First-principles data

crystal & symmetry & functional & result & experimental value \\
\hline
cubic FeTe$_2$ & Pa-3 & r2SCAN & mean atoms-in-molecules (AIM) charge on Fe 0.69 e; mean atoms-in-molecules (AIM) charge on Te -0.35 e & - \\
alpha-Zr & - & MS2 & cell parameter a 3.229 angstrom; lattice constant c 5.144 angstrom & a = 3.23, c = 5.133 Å (hcp, 298 K) \\
Nb4GaC2As & P-6m2 & r2SCAN & bulk elastic modulus 197 GPa & - \\
Pnma Sb2S3(100) on P63mc ZnO(11-20) & - & r2SCAN+rVV10 with HSE06 band edges & E$_v$(film) - E$_v$(substrate) 1.72 eV; E$_c$(film) - E$_c$(substrate) 0.988 eV & - \\